DFT results

crystal, system, theory, dimensionless electron–phonon coupling λ_el-ph, electron MFP at 300 K [nm]
B2 ScAg, pressurized to 2.5 GPa, r2SCAN meta-GGA, 0.369, 5.550
NaCl-type SnP, -, DFT (PBEsol), 0.452, 12.99